Simulation summary

formula, space group, system, theory, result
I-4 ZnAl2Se4(100) on Fd-3m Ge(100), -, -, r2SCAN+rVV10 with HSE06 band edges, valence offset (film less substrate) -1.66 eV; conduction offset (film less substrate) 0.899 eV
moskvinite-(Y) (KNa2O15Si6Y), -, at 600 K, r2SCAN, cubic forces at classical thermal displacements percent of harmonic 20; tunnelling percent of conductivity 55
CGe4SiSn4, #1, at 4 GPa, HSE06, calculated band gap 0.79 eV
tetragonal AlInP2(001) [zincblende (100)]/rhombohedral La4Ti3O12(10-14), -, -, r2SCAN+rVV10, work of separation 1.20 J/m²; shortest distance across 2.18 Å; interface dipole 1.65 eV